First-principles data

Task: estimate the PET-OMat-S (machine-learned potential) result for Fe6Cu3PdNi2 (P4/mmm, no. 123) (-2.25% equibiaxial strain in (001), other strain components zero).
Answer: ΔE vs. the undeformed cell 12.91 meV/atom and ⟨σ∥⟩ (tension positive) -6.450 GPa

Task: estimate the EAM (force field) result for TiPt4Al (Cmmm) (+3% biaxial strain in the (001) plane) (remark: doubtful: it relaxed to a cell whose proportions differ from the given one's by over 8%).
Answer: lowest zone-center optical phonon frequency (negative if imaginary) 55.26 1/cm